Computed values

When Ca2InVO6 (calcium indium vanadium oxide) (P21/c) is calculated with r2SCAN, the energy above hull is 89 meV/atom, the cohesive energy is 5.54 eV/atom and the density is 4.86 g/cm³. We ran r2SCAN on β-CoGa (-0.75% biaxial strain in the (111) plane) and found that its lattice constant a is 2.835 Å, its density is 9.378 g/cm³, its mean distance to the nearest neighbour is 2.448 Å, its shortest distance from Ga to its first shell of neighbours is 2.448 Å, its longest distance from Ga to its first shell of neighbours is 2.476 Å and its strain normal to the (111) plane is 0.526 %. Measurements on unstrained CoGa (B2, Pm-3m) find a = 2.875 Å.